Crystal; Symmetry; Functional; Remark; Result
HfW2Sn; P21/m; r2SCAN; -; "unit cell volume 149.3 Å³; number of atoms in the cell 8; volume per atom 18.66 Å³"
GaTiCo2; #225; HSEsol; -; "unit cell volume 196.0 Å³; number of formula units Z 4"
TlNiCl3; Pm-3m; r2SCAN+U; -; "unit cell volume 113.6 Å³; number of formula units Z 1"
Au6MgCa; #25; r2SCAN; -; unit cell volume (8 atoms) 148.2 Å³
TaCl3; #12; PBEsol; -; unit cell volume (Z = 4) 389.9 Å³
W2Ni5Fe; #139; PBEsol; -; unit cell volume (16 atoms) 184.4 Å³
V3AlO9; #188; r2SCAN+U; -; "unit cell volume 427.4 Å³; number of atoms in the cell 26"
Al2Ni3Co; #10; HSE06; doubtful; "unit cell volume 70.32 Å³; number of formula units Z 1; volume per atom 11.72 Å³"
eta2-CuAl; #12; SevenNet-0 (machine-learned potential); -; "unit cell volume 280.0 Å³; number of formula units Z 10"
ordered Sn0.5Si0.5Se2; #3; PBE+D3(BJ); -; "unit cell volume 496.3 Å³; number of atoms in the cell 18"
ordered CdSe0.8S0.2; #82; r2SCAN+rVV10; -; unit cell volume (20 atoms) 553.6 Å³
Al3YSc2N6; #12; PET-OMat-S (machine-learned potential); -; "unit cell volume 263.8 Å³; number of atoms in the cell 24; volume per atom 10.99 Å³"